First-principles data

HSE06, as a correction to r2SCAN+rVV10 run on scandium vanadium oxide (ScVO4) in C2/c, #15, (010) facet finished: HSE06 depth of the valence band maximum below the vacuum level = 8.49 eV, depth of the HSE06 conduction band edge below the vacuum level at the most stable surface = 5.00 eV